Crystal & Space group & System & Functional & κL along the highest-κL direction (BTE, HSE06, 300 K) [W/(m·K)] & Orientation-averaged phonon thermal conductivity at 300 K excluding phonon-isotope scattering (BTE with the HSE06 hybrid functional) [W/(m·K)] & Relative weight of the four-phonon channel in the scattering of phonons that carry heat, from HSE06-based Boltzmann transport at 300 K [%] & Thermal-conductivity-weighted median phonon mean free path at 300 K from HSE06 BTE calculations [nm] & BTE-calculated a-axis lattice thermal conductivity κL at T = 300 K at the HSE06 level [W/(m·K)] & b-axis lattice thermal conductivity at 300 K (HSE06, phonon BTE) [W/(m·K)] \\
\hline
Cu6TiGeTa6O22 & R-3 & temperature: 300 & HSE06 & 1.54 & 1.47 & 27.0 & 1.6 & 1.43 & 1.43 \\